First-principles data

When Lu₄W₃Mo₃O₂₄ in C2 is calculated with r²SCAN, the cell volume is 880.6 Å³ and the number of formula units Z is 2.
We ran WC on Cd₃Be₃SSe₅ in P3m1 and found that its cell volume (Z = 1) is 258.6 Å³.
We ran r²SCAN+rVV10 on CrIr₂O₇ in Immm and found that its cell volume is 449.2 Å³, its number of formula units Z is 4 and its volume per atom is 11.23 Å³.
When C₂₂H₃₀N₄O₆ in P1̄ is calculated with r²SCAN+rVV10, the cell volume is 527.0 Å³ and the number of atoms in the cell is 62.